According to DFT (r2SCAN), Cl1 O3 Se1 Y1 in Pnma has an Y 4d electron count per atom (filled states) of 1.2, a normalized first moment of the occupied Y 4d projected density of states about the VBM of -2.62 eV, a Se 4p electron count per atom (filled states) of 2.1, a normalized first moment of the occupied Se 4p projected density of states about the VBM of -4.54 eV, a Cl 3p electron count per atom (filled states) of 5.5 and a normalized first moment of the occupied Cl 3p projected density of states about the VBM of -1.15 eV.
At the r2SCAN with HSE06 band edges level, a v_Cl center in B1 Cl2 O3 Rb1 Zn2 in R32 (at the chemical potential limit most favorable to the defect) shows an E_f(q = +1, EF = E_VBM) of -2.27 eV, an E_f(q = 0, EF = E_VBM) of 1.72 eV and an E_f(q = -1, EF = E_VBM) of 6.32 eV.
According to LAK, Mo1 Nb2 Ru1 in P4/mmm has a near-Fermi-level density of states (DOS, window half-width ≈ 0.2 eV) of 0.377 states/eV per atom and a Fermi velocity averaged over the Fermi surface of 4.617 10⁵ m/s.
At the DFT (r2SCAN) level, a (01-12)-oriented surface of Al2 C3 N6 in R-3c (outermost layer N, subsurface C) shows a surface relaxation Δz of the outer N atoms (relative to the slab center, outward positive) of -0.19 angstrom.
At the DFT (r2SCAN) level, La1 P1 Pd2 in Cmcm shows a reflectance trough wavelength of 600 nm and a R_min at the reflectivity dip of 37 %.
At the r2SCAN shifted to the HSE06 gap level, Ag2 F6 Hf1 in P42/mnm shows a threshold energy for direct absorption of 1 per micrometer of 5.01 eV, a theoretical excess of the optical onset over the energy gap of 0.70 eV, a threshold energy for direct absorption of 10 per micrometer of 7.28 eV, a direct optical absorption coefficient α at λ = 589 nm of 0.00 per μm and a photovoltaic efficiency limit of a 0.5 μm film from direct optical transitions of 0.0 %.
According to MACE-MPA-0 (machine-learned potential), a Ca_Mg center (next to 2 Au, 4 Mg and 6 Pt) in Au1 Mg6 Pt5 in P2/m (substitution level 1/12) has a substitutional energy of 0.42 eV.
At the r2SCAN+U level, O6 Ta2 V1 in P42/mnm shows a theoretical Eg^dir of 0.87 eV and a theoretical fundamental gap including spin–orbit effects of 0.85 eV.
At the r2SCAN+U level, Ni1 O8 V3 in C2 shows a rigidity modulus of 9.4 GPa, an elastic modulus (E) of 10.8 GPa, a negative ratio of transverse to axial strain of -0.43, a mass density of 2.44 g/cm3, a bulk modulus of 1.5 GPa and a universal anisotropy index A^U of 3.9.
At the DFT (r2SCAN) level, Cu4 Ni3 Zn1 in C2/m shows a worst-axis ρ0λ of 10.6 ×10⁻¹⁶ Ω m².
According to DFT (r2SCAN), Ba8 Bi1 Sn2 in C2/m has a stiffness matrix element C11 of 22.1 GPa, a stiffness matrix element C12 of 12.8 GPa, a stiffness matrix element C13 of 9.8 GPa, a stiffness matrix element C22 of 33.8 GPa, a stiffness matrix element C23 of 14.2 GPa and a stiffness matrix element C33 of 25.2 GPa.
At the PBEsol+SOC level, C2 N2 Ta1 Zr3 in P-6m2 shows a near-Fermi-level density of states (DOS, window half-width ≈ 0.2 eV) of 0.369 states/eV per atom.